Task: estimate the DFT (r2SCAN) result for ordered CuIn0.5Al0.5Se0.5S1.5 (space group P1, no. 1) (T = 300 K).
Answer: frequency at which the normalised accumulated lattice thermal conductivity for 100 nm crystallites reaches 50% 45 cm^-1 and frequency at which the normalised accumulated lattice thermal conductivity for 100 nm crystallites reaches 90% 69 cm^-1

Q: What does DFT (r2SCAN) give for CaMg2MnSe4 (space group I4/mmm, no. 139) (T = 300 K)?
A: The frequency at which the normalised accumulated lattice thermal conductivity for 100 nm crystallites reaches 50% is 73 cm^-1 and the frequency at which the normalised accumulated lattice thermal conductivity for 100 nm crystallites reaches 90% is 174 cm^-1.

Task: estimate the DFT (r2SCAN) result for Gd7YO12 (space group I212121, no. 24) (T = 300 K).
Answer: frequency at which the normalised accumulated lattice thermal conductivity for 100 nm crystallites reaches 50% 59 cm^-1 and frequency at which the normalised accumulated lattice thermal conductivity for 100 nm crystallites reaches 90% 130 cm^-1

Task: estimate the DFT (r2SCAN) result for Ba6Sc2W3O18 (space group R-3m, no. 166) (T = 600 K).
Answer: frequency at which the normalised accumulated lattice thermal conductivity for 100 nm crystallites reaches 50% 64 cm^-1 and frequency at which the normalised accumulated lattice thermal conductivity for 100 nm crystallites reaches 90% 322 cm^-1

Q: What does DFT (r2SCAN) give for Ag2In2SiS6 (space group Cc, no. 9) (T = 300 K)?
A: The frequency at which the normalised accumulated lattice thermal conductivity for 100 nm crystallites reaches 50% is 22 cm^-1 and the frequency at which the normalised accumulated lattice thermal conductivity for 100 nm crystallites reaches 90% is 135 cm^-1.

Task: estimate the r2SCAN+rVV10 result for HfP2Se6 (space group R3, no. 146) (T = 300 K).
Answer: frequency at which the normalised accumulated lattice thermal conductivity for 100 nm crystallites reaches 50% 36 cm^-1 and frequency at which the normalised accumulated lattice thermal conductivity for 100 nm crystallites reaches 90% 83 cm^-1

Q: What does r2SCAN+U give for LiMnVO4 (space group Cmcm, no. 63) (T = 300 K)?
A: The frequency at which the normalised accumulated lattice thermal conductivity for 100 nm crystallites reaches 50% is 97 cm^-1 and the frequency at which the normalised accumulated lattice thermal conductivity for 100 nm crystallites reaches 90% is 200 cm^-1.